| crystal | space group | case | method | remark | formation energy [eV per atom] |
|---|---|---|---|---|---|
| silver bismuth oxide (AgBiO2) | C2/m | - | RPA@r2SCAN | - | -0.81 |
| C28H34N4O2 | P-1 | - | r2SCAN+rVV10 | - | -0.13 |
| TiV2C2 | R-3m | - | HSE06 | - | -0.81 |
| Ag2AlGaS4 | P2221 | 2 + 2 superlattice | SCAN | doubtful: it includes the strain energy of another functional's geometry | -0.76 |
| TaNb5Rh2 intermetallic | P-4m2 | - | r²SCAN | - | -0.32 |
| Fe0.733Ni0.267B | Cmcm | statistically disordered mixed crystal | r²SCAN | - | -0.24 |
| Fe5Nb(PO4)6 | P1 | - | r2SCAN+U | - | -2.31 |
| La3Nb2N5Se2 | I4/mmm | - | r²SCAN | - | -1.72 |